crystal  symmetry  method  remark  result
ZrMo₂N₄  No. 59  r2SCAN  -  total spin moment per formula unit 0.00 μB
CaSn₂O₄  No. 74  r2SCAN  -  total magnetic moment per formula unit 0.00 Bohr magnetons
NbMoTi₂O₈  No. 21  LDA  another spin order may be lower  net moment 2.52 μB/formula unit
MnPt₂Ga  No. 225  r2SCAN  another spin order may be lower  total magnetic moment per formula unit 4.43 μB
Li2Ir  P6/mmm  PBEsol  -  magnetic moment 0.00 μB per formula unit
VIrSi  No. 216  r2SCAN  -  total magnetic moment 0.00 μB/formula unit
MnNi4Al3  Im-3m  r2SCAN  -  total spin moment 0.00 μB/formula unit
MnNiAs  No. 216  PBEsol  -  total moment μ_tot 4.00 μB per formula unit
Sc4In4N  P4/mmm  r2SCAN  -  magnetic moment per formula unit 0.00 μB
AgWO₄  No. 2  r²SCAN+U  -  magnetic moment 0.00 μB/formula unit
Mn₂Os₂O₇  No. 98  r2SCAN  -  magnetic moment 0.00 μB/formula unit
Ba₂CdOsO₆  No. 225  PBE  another spin order may be lower  net magnetic moment 2.0 μB/formula unit
Cs₃MoF₆  No. 139  r²SCAN+U  -  magnetic moment 3.0 μB/formula unit
Cd₅TeS₄  No. 156  r²SCAN+rVV10  -  total moment μ_tot 0.00 μB per formula unit
TiAuCl₆  No. 2  r²SCAN+D3(BJ)  another spin order may be lower  net magnetic moment 0.98 μB per formula unit
HfTi₂Al  No. 139  r2SCAN  -  total magnetic moment 0.00 μB per formula unit